Simulation summary

| formula | space group | functional | conventional cell volume [Å³] | number of atoms in the cell |
|---|---|---|---|---|
| GaAlO3 | Cm | r2SCAN+rVV10 | 197.3 | 20 |